LaSAt (C2/m, monoclinic) was studied in rVV10, where its unit cell volume (12 atoms) equals 440.7 Å³ and its volume per atom equals 36.72 Å³.
Within DFT (r2SCAN), K3Sc3Se2STe3 (Cm, monoclinic) is found to have a volume of the conventional unit cell (Z = 2) of 687.2 Å³ and a volume per atom of 28.63 Å³.
Li3SbSe3 (P6_3, hexagonal) was studied in DFT-PBE, where its unit cell volume (Z = 2) equals 394.0 Å³ and its volume per atom equals 28.14 Å³.
brucite magnesium dihydroxide (P-3m1, trigonal) was studied in vdW-DF2, where its unit cell volume (5 atoms) equals 43.85 Å³ and its volume per atom equals 8.770 Å³.
Pb2GeSi7 (Imm2, orthorhombic) was studied in DFT-PBEsol, where its volume of the conventional unit cell (20 atoms) equals 470.9 Å³.
Within DFT-PBEsol, KNaCu2Br4 (I222) is found to have a conventional cell volume of 448.0 Å³ and a number of formula units Z of 2.
Pd (palladium) (Fm-3m, cubic) was studied in GFN1-xTB (tight binding), where its volume of the unit cell (4 atoms) equals 63.32 Å³.
wurtzite cadmium telluride (P6_3mc, hexagonal) was studied in MS2, where its unit cell volume (4 atoms) equals 136.9 Å³.
CaFe2O4-type NaV2O4 was studied in DFT (r2SCAN), where its unit cell volume (Z = 4) equals 279.2 Å³.
In3AlN4 (Cm, monoclinic) was studied in DFT (r2SCAN), where its conventional cell volume (16 atoms) equals 227.2 Å³.
Within PET-OMAD-S (machine-learned potential), Mg2Hg2SSe3 (R3m, rhombohedral) is found to have a cell volume V (hexagonal axes) of 636.8 Å³ and a number of formula units Z of 3.
Within r2SCAN+rVV10, Ca2PbWO6 (C2/m, monoclinic) is found to have a unit cell volume of 281.1 Å³ and a number of formula units Z of 2.